First-principles data

When FeW3 (Fm-3m, #225) is calculated with PBEsol, the cell volume (Z = 4) is 233.4 Å³.

We ran rVV10 on ZnIn2Se4 (R3m, #160) and found that its unit cell volume (hexagonal axes, 21 atoms) is 578.9 Å³ and its volume per atom is 27.57 Å³.

When rock-salt NaF (Fm-3m) is calculated with r2SCAN+rVV10, the unit-cell volume (8 atoms) is 94.23 Å³.

We ran PET-OMat-S+D3(BJ) (machine-learned potential) on GaAl2As3 (P3m1, #156) and found that its unit cell volume (Z = 2) is 273.9 Å³.

When Hf4PdC3 (R-3m, #166) is calculated with r2SCAN, the unit cell volume (hexagonal axes, Z = 3) is 338.9 Å³.

We ran BLYP on In3GaAsSb3 (R3m, #160) and found that its unit cell volume (hexagonal axes) is 852.4 Å³ and its number of formula units Z is 3.

We ran LDA on ZrRuSiN (R3m, #160) and found that its unit-cell volume (hexagonal axes, 12 atoms) is 164.0 Å³.

When Ra5SiI5 (C2/m) is calculated with r2SCAN+rVV10, the unit cell volume is 1096 Å³, the number of formula units Z is 2 and the volume per atom is 49.81 Å³.

We ran PET-OMAD-S (machine-learned potential) on ordered BaSe0.25Te0.75 (Cmmm, #65) and found that its conventional cell volume is 643.2 Å³, its number of atoms in the cell is 16 and its volume per atom is 40.20 Å³.

When B4C (Cm, #8) is calculated with vdW-DF2, the unit cell volume is 222.0 Å³ and the number of atoms in the cell is 30.

We ran MACE-MPA-0 (machine-learned potential) on SrLaInO4 (I4mm, #107) and found that its unit cell volume is 219.1 Å³ and its number of formula units Z is 2.

We ran PET-OMat-S (machine-learned potential) on ordered FeTe0.25S1.75 (R3, #146) and found that its conventional cell volume (hexagonal axes) is 506.0 Å³ and its number of atoms in the cell is 36.

We ran r2SCAN+rVV10 on MgZn2As2 (P-3m1, #164) and found that its volume of the conventional unit cell is 93.95 Å³, its number of atoms in the cell is 5 and its volume per atom is 18.79 Å³.

We ran PBEsol on Rh3Al5 (P4mm, #99) and found that its unit cell volume is 117.1 Å³ and its number of formula units Z is 1.

We ran r2SCAN on LiPbN (P63mc, #186) and found that its cell volume (Z = 2) is 102.8 Å³.

We ran WC on Heusler MgNi2Sb and found that its cell volume is 225.1 Å³, its number of atoms in the cell is 16 and its volume per atom is 14.07 Å³.

We ran r2SCAN+rVV10 on CaUO4 (R-3m) and found that its unit-cell volume (hexagonal axes, 18 atoms) is 226.6 Å³.

When SrNbWO6 (P4mm, #99) is calculated with r2SCAN, the unit cell volume (9 atoms) is 120.8 Å³.

We ran PBEsol on Ca2LaInSeS3 (Pm, #6) and found that its unit cell volume (8 atoms) is 201.5 Å³.

We ran r2SCAN on Y6Hf7P14 (R-3, #148) and found that its cell volume V (hexagonal axes) is 1673 Å³ and its number of formula units Z is 3.

When Ni3Sn2Sb (Cmcm, #63) is calculated with r2SCAN, the volume of the conventional unit cell (Z = 4) is 407.5 Å³ and the volume per atom is 16.98 Å³.

We ran PET-OMat-S (machine-learned potential) on ordered HgSn0.5Si0.5P2 (I-4, #82) and found that its unit-cell volume is 383.5 Å³ and its number of atoms in the cell is 16.

We ran r2SCAN on TiTaN (P4/nmm) and found that its unit cell volume (6 atoms) is 75.96 Å³.

When TlAg3F7 (Cm, #8) is calculated with r2SCAN, the conventional cell volume (Z = 2) is 327.8 Å³.